First-principles data

Task: estimate the r2SCAN meta-GGA result for tetragonal Ga2ZnGeP4 (P-42m).
Answer: misfit strain for the best symmetry-preserving match to Si(001) 0.0 %, area of the smallest cell lattice-matched to silicon (001) to within 2% 30 Å², ε_misfit for the best simple lattice match to Si(001) without symmetry breaking 0.0 % and misfit strain for the best simple lattice match to Si(001) 0.0 %